Computed values

We ran DFT (PBEsol) on the (100) face of Li$_3$Pd$_4$Al (Im$\bar{3}$m) and found that its specific surface energy is 1.61 J m⁻².
When Zn(NO$_3$)$_2$·2H$_2$O (P2$_1$/c) is calculated with hybrid DFT (HSE06), the electronic contribution to the dielectric constant is 2.47, the real part of the refractive index is 1.57, the birefringence is 0.161, the sub-gap reflectivity R is 0.050 and the optical polarizability is 10.9 Å³ per formula unit.
When La$_3$OsCl$_3$ (P2$_1$/m) is calculated with r²SCAN+rVV10, the calculated bandgap energy is 0.00 eV.
We ran hybrid DFT (HSE06) on Li$_5$NpN$_4$ (Immm) and found that its calculated direct band gap is 1.95 eV, its calculated band gap with SOC is 1.50 eV and its calculated minimum direct band gap with spin-orbit coupling is 1.72 eV.